Calculated properties

Ca2As (I4/mmm), holes by r2SCAN with spin–orbit coupling (remark: The undoped crystal's own electrons and holes change the coefficient by 10 μV/K or more up to 10²¹ per cm³ at 300 K, up to 10²¹ at 600 K and up to 10²¹ at 900 K, and the second set's often at heavier doping and lower temperature too. Those values, of which some even have their sign reversed, hang on the overlap, and on giving electrons and holes the same relaxation time. r2SCAN can close a real gap. HSE06 gives these bands a gap of 0.39 eV) → peak τ-scaled power factor σS²/τ at 300 K 4.4 ×10¹⁰ W/(m K² s), peak τ-scaled power factor σS²/τ at 600 K 5.7 ×10¹⁰ W/(m K² s), peak τ-scaled power factor σS²/τ at 900 K 3.7 ×10¹⁰ W/(m K² s)
SrSnS2 (P21/c), electrons by r2SCAN with spin–orbit coupling → peak τ-scaled power factor σS²/τ at 300 K 9.2 ×10¹⁰ W/(m K² s), peak τ-scaled power factor σS²/τ at 600 K 26 ×10¹⁰ W/(m K² s), peak τ-scaled power factor σS²/τ at 900 K 45 ×10¹⁰ W/(m K² s)
Ag2SnTe3 (Cmc21), holes by HSE06 with spin–orbit coupling → peak τ-scaled power factor σS²/τ at 300 K 4.1 ×10¹⁰ W/(m K² s), peak τ-scaled power factor σS²/τ at 600 K 13 ×10¹⁰ W/(m K² s), peak τ-scaled power factor σS²/τ at 900 K 22 ×10¹⁰ W/(m K² s)
ZnGaAlSe4 (I-4), holes by r2SCAN with spin–orbit coupling → peak τ-scaled power factor σS²/τ at 300 K 13 ×10¹⁰ W/(m K² s), peak τ-scaled power factor σS²/τ at 600 K 38 ×10¹⁰ W/(m K² s), peak τ-scaled power factor σS²/τ at 900 K 55 ×10¹⁰ W/(m K² s)
CaC₂O₂N₂ (calcium cyanate) (R3c, no. 161), n-type conduction by HSE06 with spin–orbit coupling → peak τ-scaled power factor σS²/τ at 300 K 18 ×10¹⁰ W/(m K² s), peak τ-scaled power factor σS²/τ at 600 K 18 ×10¹⁰ W/(m K² s), peak τ-scaled power factor σS²/τ at 900 K 19 ×10¹⁰ W/(m K² s)
gold phosphide (Au₂P₃) (C2/m, no. 12), n-type conduction by r2SCAN with spin–orbit coupling (remark: The undoped crystal's own electrons and holes change the coefficient by 10 μV/K or more up to 10¹⁹ per cm³ at 300 K, up to 10²⁰ at 600 K and up to 10²⁰ at 900 K, and the second set's often at heavier doping and lower temperature too. Those values, of which some even have their sign reversed, hang on the overlap, and on giving electrons and holes the same relaxation time. r2SCAN can close a real gap. HSE06 gives these bands no gap) → peak τ-scaled power factor σS²/τ at 300 K 6.2 ×10¹⁰ W/(m K² s), peak τ-scaled power factor σS²/τ at 600 K 19 ×10¹⁰ W/(m K² s), peak τ-scaled power factor σS²/τ at 900 K 37 ×10¹⁰ W/(m K² s)
yttrium scandium indium oxide (YScIn₂O₆) (R3, no. 146), n-type conduction by r2SCAN with spin–orbit coupling → peak τ-scaled power factor σS²/τ at 300 K 2.6 ×10¹⁰ W/(m K² s), peak τ-scaled power factor σS²/τ at 600 K 7.2 ×10¹⁰ W/(m K² s), peak τ-scaled power factor σS²/τ at 900 K 13 ×10¹⁰ W/(m K² s)
BiPO₄ (bismuth phosphate) (P2₁/m, no. 11), hole-type charge carriers by HSE06 with spin–orbit coupling → peak τ-scaled power factor σS²/τ at 300 K 9.9 ×10¹⁰ W/(m K² s), peak τ-scaled power factor σS²/τ at 600 K 35 ×10¹⁰ W/(m K² s), peak τ-scaled power factor σS²/τ at 900 K 64 ×10¹⁰ W/(m K² s)
strontium hafnium titanium oxide (Sr₄Hf₃TiO₁₂) (P1̄, no. 2), hole-type charge carriers by r2SCAN with spin–orbit coupling → peak τ-scaled power factor σS²/τ at 300 K 24 ×10¹⁰ W/(m K² s), peak τ-scaled power factor σS²/τ at 600 K 40 ×10¹⁰ W/(m K² s), peak τ-scaled power factor σS²/τ at 900 K 47 ×10¹⁰ W/(m K² s)
Sr₃Sc₂TeO₉ (P3̄m1, no. 164), hole-type charge carriers by HSE06 with spin–orbit coupling → peak τ-scaled power factor σS²/τ at 300 K 19 ×10¹⁰ W/(m K² s), peak τ-scaled power factor σS²/τ at 600 K 43 ×10¹⁰ W/(m K² s), peak τ-scaled power factor σS²/τ at 900 K 58 ×10¹⁰ W/(m K² s)
silver magnesium indium selenide (AgMg₂InSe₄) (Cm, no. 8), hole-type charge carriers by r2SCAN with spin–orbit coupling (remark: The undoped crystal's own electrons and holes change the coefficient by 10 μV/K or more up to 10¹⁸ per cm³ at 600 K and up to 10¹⁹ at 900 K, and the second set's often at heavier doping and lower temperature too. Those values, of which some even have their sign reversed, hang on the gap, and on giving electrons and holes the same relaxation time. r2SCAN usually makes a gap too narrow. HSE06 gives these bands a gap of 1.15 eV) → peak τ-scaled power factor σS²/τ at 300 K 13 ×10¹⁰ W/(m K² s), peak τ-scaled power factor σS²/τ at 600 K 22 ×10¹⁰ W/(m K² s), peak τ-scaled power factor σS²/τ at 900 K 28 ×10¹⁰ W/(m K² s)
Cd₂As₃I (C2/c, no. 15), hole-type charge carriers by r2SCAN with spin–orbit coupling (remark: The undoped crystal's own electrons and holes change the coefficient by 10 μV/K or more up to 10¹⁸ per cm³ at 900 K, and the second set's often at heavier doping and lower temperature too. Those values hang on the gap, and on giving electrons and holes the same relaxation time. r2SCAN usually makes a gap too narrow. HSE06 gives these bands a gap of 1.44 eV) → maximum PF/τ at 300 K with a Seebeck coefficient of at least 100 μV/K in magnitude 12 ×10¹⁰ W/(m K² s)
AgIr(SO₄)₂ (C2/m, no. 12), hole-type charge carriers by r2SCAN with spin–orbit coupling → peak τ-scaled power factor σS²/τ at 300 K 14 ×10¹⁰ W/(m K² s), peak τ-scaled power factor σS²/τ at 600 K 16 ×10¹⁰ W/(m K² s), peak τ-scaled power factor σS²/τ at 900 K 14 ×10¹⁰ W/(m K² s)
rubidium lutetium sulfide (RbLuS₂) (R3̄m, no. 166), hole-type charge carriers by HSE06 with spin–orbit coupling → maximum PF/τ at 300 K with a Seebeck coefficient of at least 100 μV/K in magnitude 6.4 ×10¹⁰ W/(m K² s)
ScSb₃Te₆ (R3̄m, no. 166), n-type conduction by r2SCAN with spin–orbit coupling (remark: The undoped crystal's own electrons and holes change the coefficient by 10 μV/K or more up to 10¹⁸ per cm³ at 600 K and up to 10¹⁹ at 900 K, and the second set's often at heavier doping and lower temperature too. Those values hang on the gap, and on giving electrons and holes the same relaxation time. r2SCAN usually makes a gap too narrow. HSE06 gives these bands a gap of 0.87 eV) → peak τ-scaled power factor σS²/τ at 300 K 9.7 ×10¹⁰ W/(m K² s), peak τ-scaled power factor σS²/τ at 600 K 22 ×10¹⁰ W/(m K² s), peak τ-scaled power factor σS²/τ at 900 K 33 ×10¹⁰ W/(m K² s)
MgC2S2O6F6 (R-3), electrons by r2SCAN with spin–orbit coupling → peak τ-scaled power factor σS²/τ at 300 K 5.1 ×10¹⁰ W/(m K² s), peak τ-scaled power factor σS²/τ at 600 K 11 ×10¹⁰ W/(m K² s), peak τ-scaled power factor σS²/τ at 900 K 16 ×10¹⁰ W/(m K² s)